DFT results

| Formula | Symmetry | System | Method | Remark | Peak relaxation-time-normalized power factor at room temperature [×10¹⁰ W/(m K² s)] | Peak relaxation-time-normalized power factor at 600 K [×10¹⁰ W/(m K² s)] | Peak relaxation-time-normalized power factor at 900 K [×10¹⁰ W/(m K² s)] |
|---|---|---|---|---|---|---|---|
| BiSiTe3 | P-31m | holes | r2SCAN+SOC | The undoped crystal's own electrons and holes change the coefficient by 10 μV/K or more up to 10¹⁹ per cm³ at 600 K and up to 10¹⁹ at 900 K, and the second set's often at heavier doping and lower temperature too. Those values, of which some even have their sign reversed, hang on the gap, and on giving electrons and holes the same relaxation time. r2SCAN usually makes a gap too narrow. HSE06 gives these bands a gap of 0.34 eV | 9.4 | 25 | 42 |
| Pb2VO2F5 | P-1 | conduction electrons | HSE06+SOC | - | 7.5 | 8.7 | 8.3 |